Computed values

crystal	symmetry	functional	result
SrLaC3	#199	r²SCAN	max. atomic moment 0.18 μB; magnetization 0.12 T; absolute value of the spin polarization at E_F 10 %; lowest energy among non-FM spin configurations, referenced to FM 47 meV per magnetic atom
Ca2CrMoO6	P21/c	r²SCAN	max. atomic moment 2.23 μB; magnetization 0.21 T; absolute value of the spin polarization at E_F 100 %; lowest energy among non-FM spin configurations, referenced to FM 38 meV per magnetic atom
U4Re7Si6	#229	r²SCAN	max. atomic moment 0.75 μB; magnetization 0.10 T; absolute value of the spin polarization at E_F 40 %; lowest energy among non-FM spin configurations, referenced to FM 30 meV per magnetic atom
Sr9FeO10	Cm	r2SCAN+U	max. atomic moment 3.14 μB; magnetization 0.00 T; lowest energy among non-FM spin configurations, referenced to FM -12 meV per magnetic atom
LaRe2Ni9	#166	r²SCAN	max. atomic moment 0.53 μB; magnetization 0.28 T; absolute value of the spin polarization at E_F 17 %; lowest energy among non-FM spin configurations, referenced to FM 12 meV per magnetic atom
Y2ScSi2	#127	r2SCAN+rVV10	max. atomic moment 0.17 μB; magnetization 0.06 T; absolute value of the spin polarization at E_F 13 %; lowest energy among non-FM spin configurations, referenced to FM 15 meV per magnetic atom
Gd3CNH2	#160	r²SCAN	max. atomic moment 6.95 μB; magnetization 2.37 T; absolute value of the spin polarization at E_F 100 %; lowest energy among non-FM spin configurations, referenced to FM 0.5 meV per magnetic atom
RbFeF4	#57	r2SCAN+rVV10	max. atomic moment 3.92 μB; magnetization 0.00 T; lowest energy among non-FM spin configurations, referenced to FM -105 meV per magnetic atom
CsNiBr3	#194	r2SCAN+rVV10	max. atomic moment 1.50 μB; magnetization 0.00 T; lowest energy among non-FM spin configurations, referenced to FM -110.6 meV per magnetic atom
Li5Al2Mo3O10	#36	r2SCAN+U	max. atomic moment 1.60 μB; magnetization 0.00 T; lowest energy among non-FM spin configurations, referenced to FM -516 meV per magnetic atom
Cs3NiO4	I-42m	r2SCAN+rVV10	max. atomic moment 2.12 μB; magnetization 0.00 T; lowest energy among non-FM spin configurations, referenced to FM -4 meV per magnetic atom
AmRu2P2	#139	r²SCAN	max. atomic moment 6.46 μB; magnetization 0.93 T; absolute value of the spin polarization at E_F 36 %; lowest energy among non-FM spin configurations, referenced to FM 11 meV per magnetic atom
MnSn2Te3	#129	r2SCAN+rVV10	max. atomic moment 4.22 μB; magnetization 0.00 T; lowest energy among non-FM spin configurations, referenced to FM -305 meV per magnetic atom
KRuO3	R-3c	r²SCAN	max. atomic moment 1.37 μB; magnetization 0.00 T; lowest energy among non-FM spin configurations, referenced to FM -263 meV per magnetic atom
Co2O4H	P2/m	r²SCAN	max. atomic moment 0.34 μB; magnetization 0.22 T; lowest energy among non-FM spin configurations, referenced to FM 7 meV per magnetic atom
AgFeF3	#63	r2SCAN+U	max. atomic moment 3.45 μB; magnetization 0.00 T; lowest energy among non-FM spin configurations, referenced to FM -14 meV per magnetic atom